AlCaCo3Zn (P2/m, no. 10)
functional: optB88-vdW
magnetic moment: 0.48 μB/atom

BaPtZnSn2 (P4/nmm)
functional: r²SCAN
400–700 nm absorption cross section per volume of a sphere in water in the small-particle limit: 19 μm²/μm³
700–1350 nm absorption cross section per volume of a sphere in water in the small-particle limit: 7.3 μm²/μm³

Po2Rb3S2Ta (Fmm2, no. 42)
functional: r²SCAN+rVV10
mh* along b: 0.51 m₀
hole eff. mass (c direction): 0.75 m₀

Ca10MgCd (I4/mmm)
functional: PBEsol
lowest zone-center optical phonon frequency (negative if imaginary): 51.33 cm^-1

amorphous Si61Al39 oxynitride with 26% N
functional: r²SCAN+rVV10
remark: a learned potential made the glass
Born effective charge averaged over Al atoms: 2.79 e
Born effective charge averaged over N atoms: -2.14 e
Born effective charge averaged over O atoms: -1.83 e
Born effective charge averaged over Si atoms: 3.21 e

SbF5 (C2/c)
functional: r²SCAN+rVV10
main component Vzz of the EFG tensor at Sb: 33.6 ×10²¹ V/m²
antimony electric field gradient (EFG) asymmetry parameter: 0.01
magnitude of the Sb quadrupole coupling constant: 441 MHz
highest nuclear quadrupole resonance frequency of antimony: 132 MHz

CuPt3O8 (R-3m), at 300 K
functional: r²SCAN+rVV10
heat-carrier mean free path (median): 110 nm
median velocity of the phonons responsible for heat conduction: 3.0 km s⁻¹
median lifetime of heat-carrying phonons: 32 ps

AgZn2BO4 (Pmn21), (010) surface
functional: r²SCAN
E_surf: 0.57 J m⁻²